When LaAgTa₂O₇ (#119) is calculated with r2SCAN, the density is 7.37 g/cm³, the energy above competing phases is 57 meV/atom and the cohesive energy is 6.76 eV/atom.
We ran r2SCAN on NaNSiO (R3m) and found that its density is 2.060 g/cm³, its mean distance to the nearest neighbour is 1.772 Å, its lattice constant a is 3.624 Å, its lattice constant c is 17.23 Å and its mean distance from the Si site to its 2 nearest neighbours is 1.559 Å.
We ran r²SCAN+rVV10 on NbHTe₂ (#194) and found that its density is 6.91 g/cm³, its energy above competing phases is 6 meV/atom and its cohesive energy is 4.08 eV/atom.
We ran r2SCAN on La₃Au₂Si₂ (#71) and found that its density is 7.99 g/cm³, its cohesive energy is 4.85 eV/atom and its states at Fermi level is 0.501 per eV per atom.
We ran r²SCAN+rVV10 on Rb3LuV2O8 (P-3m1) and found that its density is 4.68 g/cm³, its energy above competing phases is -36 meV/atom and its cohesive energy is 5.67 eV/atom.
We ran r²SCAN+rVV10 on Bi₂Th₃O₇Se₂ (#166) and found that its density is 9.21 g/cm³ and its cohesive energy is 6.52 eV/atom.
We ran r²SCAN+rVV10 on Sc₂Sb (#129) and found that its density is 5.09 g/cm³, its energy above competing phases is -31 meV/atom, its cohesive energy is 4.66 eV/atom and its states at Fermi level is 0.62 per eV per atom.
We ran r2SCAN on ordered Sn₀.₅Si₀.₅N (#46) and found that its density is 5.74 g/cm³ and its cohesive energy is 4.92 eV/atom.
When RbAuBr3 (C2/m) is calculated with r²SCAN+rVV10, the density is 5.32 g/cm³, the energy above competing phases is -8 meV/atom and the cohesive energy is 2.76 eV/atom.
We ran r2SCAN on LaLuAu₄Cd₂ (#123) and found that its density is 12.76 g/cm³, its cohesive energy is 3.69 eV/atom and its states at Fermi level is 0.56 per eV per atom.
We ran r2SCAN on Nb2WHTe6 (Cm) and found that its density is 7.48 g/cm³, its cohesive energy is 4.08 eV/atom and its states at Fermi level is 0.45 per eV per atom.
We ran r²SCAN+rVV10 on KAs₂Te (#12) and found that its density is 4.12 g/cm³, its energy above competing phases is 36 meV/atom and its cohesive energy is 2.87 eV/atom.
We ran r2SCAN on Pd₄Cu₃In (#229) and found that its density is 10.63 g/cm³, its energy above competing phases is 25 meV/atom, its cohesive energy is 4.09 eV/atom and its states at Fermi level is 0.19 per eV per atom.
When PtAg (#227) is calculated with r2SCAN, the density is 15.73 g/cm³, the cohesive energy is 4.34 eV/atom and the states at Fermi level is 0.531 per eV per atom.
We ran r²SCAN+rVV10 on K₂Ag₂Ca₃Br₁₀ (#12) and found that its density is 3.90 g/cm³ and its cohesive energy is 3.53 eV/atom.
We ran r²SCAN+rVV10 on Cs₂CoCrS₄ (#5) and found that its density is 3.70 g/cm³, its energy above competing phases is -1 meV/atom and its cohesive energy is 3.89 eV/atom.
When Pb₄SnTe₅ (#139) is calculated with r²SCAN+rVV10, the density is 7.80 g/cm³, the energy above competing phases is 3 meV/atom and the cohesive energy is 3.28 eV/atom.
We ran PBEsol on ScNb₂B₆ (#191) and found that its density is 5.89 g/cm³ and its states at Fermi level is 0.22 per eV per atom.
We ran PBE on MnRh₂N (#139) and found that its density is 9.73 g/cm³, its energy above competing phases is 128 meV/atom, its cohesive energy is 5.18 eV/atom and its states at Fermi level is 1.13 per eV per atom.
When S₃I (#12) is calculated with r²SCAN+D4, the density is 2.86 g/cm³.
When CsLuO₂ (#164) is calculated with r²SCAN+rVV10, the density is 8.04 g/cm³, the energy above competing phases is 62 meV/atom and the cohesive energy is 5.65 eV/atom. As measured, CsLuO2 (phase not stated) has a density of 7.8 g/cm³.
We ran r2SCAN on LuOs (#225) (no spin) and found that its density is 14.26 g/cm³, its cohesive energy is 5.45 eV/atom and its states at Fermi level is 2.05 per eV per atom.
When ReP₂O₇ (#4) is calculated with r2SCAN, the density is 4.49 g/cm³, the energy above competing phases is -62 meV/atom and the cohesive energy is 5.50 eV/atom.
When FeSnF₆ (#2) is calculated with r²SCAN+U, the density is 4.36 g/cm³ and the energy above competing phases is -55 meV/atom.